Calculations on Rb2Li14Pd3O14 (Immm) with r2SCAN meta-GGA yield a cell volume V (Z = 2) of 658.0 Å³.

Calculations on YZnPb (F-43m) with DFT-LDA yield a unit cell volume of 280.7 Å³ and a number of formula units Z of 4.

With PET-OMat-S (machine-learned potential), we obtain for La2CdCu (P4/mmm) a unit-cell volume of 109.6 Å³ and a number of formula units Z of 1.

Calculations on Pb2ZrTiO6 (Imm2) with GGA-PBE yield a cell volume of 278.0 Å³ and a number of atoms in the cell of 20.

With GGA-PBEsol, we obtain for RhCu2 (P-3m1) a cell volume V of 36.72 Å³, a number of formula units Z of 1 and a volume per atom of 12.24 Å³.

With r²SCAN+rVV10, we obtain for β-GaSe a conventional cell volume (8 atoms) of 195.9 Å³.

With r²SCAN+rVV10, we obtain for Sr8Sn8HF31 (P1) a cell volume V (Z = 1) of 760.8 Å³.

With GGA-PBE, we obtain for In2AsSb (P3m1) a unit-cell volume (4 atoms) of 132.0 Å³.

With r2SCAN meta-GGA, we obtain for Ba12Zn6In (Im-3) a unit cell volume (Z = 2) of 1623 Å³.

With MS-B86bl, we obtain for CsLuS2 (P63/mmc) a unit-cell volume (8 atoms) of 227.8 Å³.

With OFR2, we obtain for TiCuNi4 (R3m) a unit cell volume (hexagonal axes, 18 atoms) of 207.0 Å³ and a volume per atom of 11.50 Å³.

Calculations on Mg2WSe4 (P3m1) with r²SCAN+rVV10 yield a volume of the conventional unit cell of 440.6 Å³, a number of formula units Z of 3 and a volume per atom of 20.98 Å³.

With GGA-PBEsol, we obtain for Ge4SnSiN8 (Pm) a unit cell volume of 179.7 Å³ and a number of formula units Z of 1.

With r2SCAN meta-GGA, we obtain for ZnAlAsSe (R3m) a volume of the unit cell (hexagonal axes, 12 atoms) of 273.5 Å³.

With r²SCAN+rVV10, we obtain for Cs3Nb9Sb7 (Pmm2) a unit cell volume (19 atoms) of 571.5 Å³.

Calculations on chalcopyrite CuAlSe2 with r²SCAN+rVV10 yield a cell volume V of 341.9 Å³ and a number of formula units Z of 4.

With r2SCAN meta-GGA, we obtain for KNaPdAs2 (Cmcm) a cell volume (20 atoms) of 491.4 Å³ and a volume per atom of 24.57 Å³.

Calculations on ScTi3 (Cmcm) with PET-OMat-S (machine-learned potential) yield a unit cell volume (16 atoms) of 301.6 Å³.

With r2SCAN meta-GGA, we obtain for BaMg3O4 (Pm-3m) a conventional cell volume (Z = 1) of 108.2 Å³.

Calculations on NdAlH6 (R-3) with r2SCAN meta-GGA yield a unit cell volume (hexagonal axes) of 219.1 Å³ and a number of atoms in the cell of 24.

With r2SCAN meta-GGA, we obtain for TlCaGaO4 (Cmcm) a cell volume V of 395.6 Å³ and a number of atoms in the cell of 28.

With DFT-LDA, we obtain for Sr4AsBiO (I4mm) a unit cell volume (14 atoms) of 394.1 Å³.

With r2SCAN meta-GGA, we obtain for Nb5Pt3 (P63/mcm) a volume of the unit cell (Z = 2) of 279.7 Å³ and a volume per atom of 17.48 Å³.

Calculations on Cs2NaGaBr6 (Fm-3m) with r2SCAN meta-GGA yield a volume of the unit cell (40 atoms) of 1316 Å³ and a volume per atom of 32.90 Å³.

With Tersoff (force field), we obtain for SiGe (Cm) a conventional cell volume (20 atoms) of 425.4 Å³.

With GGA-PBE, we obtain for SrRu3Rh3As4 (P-6m2) a unit-cell volume of 176.8 Å³ and a number of atoms in the cell of 11.

With HSE06 hybrid DFT, we obtain for Sc2AsTe (R-3m) a cell volume V (hexagonal axes) of 272.4 Å³, a number of atoms in the cell of 12 and a volume per atom of 22.70 Å³.

With r²SCAN+rVV10, we obtain for FeI3 (C2/m) a conventional cell volume of 668.6 Å³ and a number of formula units Z of 4.

Calculations on AgNi (P-3m1) with GGA-PBEsol yield a conventional cell volume (4 atoms) of 54.71 Å³.

Calculations on ZrNb3Zn (P4mm) with GGA-PBEsol yield a cell volume of 176.8 Å³ and a number of formula units Z of 2.

Calculations on B20 CoSi (P213) with SevenNet-0 (machine-learned potential) yield a unit-cell volume of 87.16 Å³, a number of formula units Z of 4 and a volume per atom of 10.90 Å³.

Calculations on Sn4SI6 (C2/m) with r²SCAN+rVV10 yield a volume of the conventional unit cell of 1576 Å³ and a number of formula units Z of 4.